First-principles data

With Boltzmann equation in r2SCAN+U, we obtain for rhombohedral Mo₂O₃ (R-3c, no. 167) (temperature: 300) (remark: without scattering by spins) an average lattice thermal conductivity at room temperature (r2SCAN+U) of 30.0 W/(m K), a lattice thermal conductivity along the least conductive direction at room temperature (BTE, r2SCAN+U) of 24.45 W/(m K) and a ratio of κph along the most conductive direction to that along the least conductive (300 K, Boltzmann equation, r²SCAN+U) of 1.68.